Simulation summary

At the r²SCAN+U level, the cobalt scandium titanium oxide CoSc2TiO6 in R3 shows a maximum phonon frequency of 735 cm-1, a highest zone-center longitudinal optical phonon frequency of 718 cm-1, a mean phonon frequency of 366 cm-1, a TD derived from the average phonon frequency of 702 K, a maximum phonon gap of 10 cm-1 and a vibrational zero-point energy of 68.1 meV atom⁻¹. At the r²SCAN+U level, the yttrium bismuth iron oxide YBiFe2O6 in R3 shows a maximum phonon frequency of 661 cm-1, a highest zone-center longitudinal optical phonon frequency of 661 cm-1, a mean phonon frequency of 311 cm-1, a TD derived from the average phonon frequency of 597 K, a maximum phonon gap of 34 cm-1 and a vibrational zero-point energy of 57.9 meV atom⁻¹. At the r²SCAN+rVV10 level, the lanthanum aluminum oxide La3AlO in Pm-3m shows a maximum phonon frequency of 383 cm-1, a mean phonon frequency of 162 cm-1, a TD derived from the average phonon frequency of 310 K, a maximum phonon gap of 128 cm-1, a vibrational zero-point energy of 30.1 meV atom⁻¹ and a cV(298 K) of 0.254 J g⁻¹ K⁻¹. At the r²SCAN+rVV10 level, Ca3GeSe4 in Pmm2 shows a maximum phonon frequency of 257 cm-1, a highest zone-center longitudinal optical phonon frequency of 256 cm-1, a mean phonon frequency of 143 cm-1, a TD derived from the average phonon frequency of 275 K, a maximum phonon gap of 0 cm-1 and a vibrational zero-point energy of 26.6 meV atom⁻¹. At the DFT-r2SCAN level, Ga(IO3)3 in P63 shows a maximum phonon frequency of 843 cm-1, a highest zone-center longitudinal optical phonon frequency of 843 cm-1, a mean phonon frequency of 356 cm-1, a TD derived from the average phonon frequency of 684 K, a maximum phonon gap of 156 cm-1 and a vibrational zero-point energy of 66.3 meV atom⁻¹. According to DFT-r2SCAN, the calcium iron nitride Ca6FeN5 in P6_3/mcm has a maximum phonon frequency of 737 cm-1, a mean phonon frequency of 287 cm-1, a TD derived from the average phonon frequency of 551 K, a maximum phonon gap of 93 cm-1, a vibrational zero-point energy of 53.5 meV atom⁻¹ and a cV(298 K) of 0.684 J g⁻¹ K⁻¹. According to DFT-r2SCAN, hauerite (manganese disulfide) has a maximum phonon frequency of 478 cm-1, a mean phonon frequency of 213 cm-1, a TD derived from the average phonon frequency of 409 K, a maximum phonon gap of 211 cm-1, a vibrational zero-point energy of 39.6 meV atom⁻¹ and a cV(298 K) of 0.567 J g⁻¹ K⁻¹. At the r²SCAN+U level, the strontium yttrium chromium oxide Sr3YCr2O8 in P1 shows a maximum phonon frequency of 762 cm-1, a highest zone-center longitudinal optical phonon frequency of 744 cm-1, a mean phonon frequency of 316 cm-1, a TD derived from the average phonon frequency of 607 K, a maximum phonon gap of 0 cm-1 and a vibrational zero-point energy of 58.8 meV atom⁻¹. According to r²SCAN+rVV10, SnSe (tin monoselenide) in P2_1/m has a maximum phonon frequency of 186 cm-1, a highest zone-center longitudinal optical phonon frequency of 184 cm-1, a mean phonon frequency of 101 cm-1, a TD derived from the average phonon frequency of 194 K, a maximum phonon gap of 0 cm-1 and a vibrational zero-point energy of 18.8 meV atom⁻¹. Experiment gives SnSe (Pnma) a Debye temperature of 142 K (300 K, from elastic constants, from measured mean sound velocity, ultrasonic pulse-echo). At the DFT-r2SCAN level, B2 NiGa in Pm-3m shows a maximum phonon frequency of 248 cm-1, a mean phonon frequency of 158 cm-1, a TD derived from the average phonon frequency of 303 K, a maximum phonon gap of 0 cm-1, a vibrational zero-point energy of 29.4 meV atom⁻¹ and a cV(298 K) of 0.368 J g⁻¹ K⁻¹. At the DFT-r2SCAN level, BiPO4 in P21/m shows a maximum phonon frequency of 1164 cm-1, a highest zone-center longitudinal optical phonon frequency of 1164 cm-1, a mean phonon frequency of 442 cm-1, a TD derived from the average phonon frequency of 848 K, a maximum phonon gap of 300 cm-1 and a vibrational zero-point energy of 82.2 meV atom⁻¹.